DFT-PBEsol predicts that zincblende LiF in F-43m, #216 has a volume of the conventional unit cell (8 atoms) of 80.65 Å³.
PET-OMAD-S (machine-learned potential) predicts that fcc Ca has a volume of the conventional unit cell (4 atoms) of 162.0 Å³ and a volume per atom of 40.50 Å³.
DFT-r2SCAN gives the lanthanum iridium boride LaIrB in Cmce, #64 a volume of the conventional unit cell of 458.2 Å³, a number of atoms in the cell of 24 and a volume per atom of 19.09 Å³.
r2SCAN+rVV10 predicts that In2Ti2O7 in C2/m has a volume of the conventional unit cell (22 atoms) of 298.5 Å³.